First-principles data

Within DFT (r2SCAN), TlTaO3 [R3m] is found to have a unit cell volume (hexagonal axes, Z = 3) of 201.8 Å³ and a volume per atom of 13.45 Å³.
CoNi3Cu4 [P4mm] was studied in OFR2, where its volume of the conventional unit cell equals 86.79 Å³, its number of atoms in the cell equals 8 and its volume per atom equals 10.85 Å³.
TiRuRhIn [F-43m] was studied in DFT (r2SCAN), where its unit-cell volume equals 245.8 Å³ and its number of atoms in the cell equals 16.
Within r2SCAN+rVV10, Pb2As2STe4 [R3m] is found to have a cell volume V (hexagonal axes, Z = 3) of 802.4 Å³.
SrZnSn2 [P21/m] was studied in DFT (r2SCAN), where its unit cell volume equals 218.7 Å³ and its number of formula units Z equals 2.
In2SeS [R3m] was studied in PET-OMAD-S (machine-learned potential), where its cell volume V (hexagonal axes, 12 atoms) equals 290.1 Å³ and its volume per atom equals 24.17 Å³.
K2MoO4 [Fd-3m] was studied in DFT-PBEsol, where its unit-cell volume (Z = 8) equals 963.6 Å³.
LaNpO2Te [Cmcm] was studied in DFT (r2SCAN), where its unit cell volume equals 431.6 Å³, its number of formula units Z equals 4 and its volume per atom equals 21.58 Å³.
SrPbNiWO6 [F-43m] was studied in PET-OMat-S (machine-learned potential), where its unit-cell volume equals 517.9 Å³ and its number of formula units Z equals 4.
CdHgZn2Te4 [P-42m] was studied in Stillinger-Weber (force field), where its unit cell volume equals 247.9 Å³, its number of atoms in the cell equals 8 and its volume per atom equals 30.99 Å³.
Na2Ni3Se4 [Fmmm] was studied in PBE0, where its conventional cell volume (Z = 4) equals 744.3 Å³.
Within DFT (r2SCAN), Mn2Hg15O3 [C2/m] is found to have a volume of the unit cell (40 atoms) of 878.0 Å³.
Within DFT-PBE, calcium pentafluoroaluminate (CaAlF5) [C222_1] is found to have a cell volume V of 407.1 Å³, a number of atoms in the cell of 28 and a volume per atom of 14.54 Å³.
NaLi4F5 [R-3m] was studied in DFT (r2SCAN), where its unit cell volume (hexagonal axes) equals 262.2 Å³ and its number of atoms in the cell equals 30.
Within MACE-MPA-0 (machine-learned potential), Au6InSb [P-6m2] is found to have a cell volume (Z = 1) of 156.4 Å³.
Within DFT (r2SCAN), VMn2Co [Fm-3m] is found to have a unit-cell volume of 199.7 Å³ and a number of formula units Z of 4.
Within SevenNet-0 (machine-learned potential), MnHfSb2 [P-3m1] is found to have a volume of the conventional unit cell of 91.35 Å³ and a number of atoms in the cell of 4.
CaNiGe [P4/nmm] was studied in revTPSS, where its volume of the unit cell (6 atoms) equals 112.7 Å³.
Within DFT-PBEsol, KAuSe [Cmcm] is found to have a unit cell volume (12 atoms) of 351.1 Å³.
C9H8N3O5SV [P21/m] was studied in r2SCAN+rVV10, where its volume of the unit cell (54 atoms) equals 553.5 Å³ and its volume per atom equals 10.25 Å³.
Within r2SCAN+U, CuPd4O5 [Ama2] is found to have a cell volume of 486.0 Å³, a number of formula units Z of 4 and a volume per atom of 12.15 Å³.
Within rev-vdW-DF2, NbPt2Se6 [C2/m] is found to have a cell volume of 400.7 Å³, a number of formula units Z of 2 and a volume per atom of 22.26 Å³.
TaVMoIr [F-43m] was studied in DFT (LDA), where its unit cell volume (16 atoms) equals 233.3 Å³ and its volume per atom equals 14.58 Å³.
Within hybrid DFT (HSE06), AlGaCO [Pmm2] is found to have a unit-cell volume of 46.47 Å³ and a number of atoms in the cell of 4.